{"compound": "columbite MgNb₂O₆", "system": "missing O atom, site 8d at 0.08 0.12 0.59", "method": "HSE06", "remark": "further charges may be stable", "emission linewidth at 300 K for hole capture by the +1 charge state [eV]": 0.76}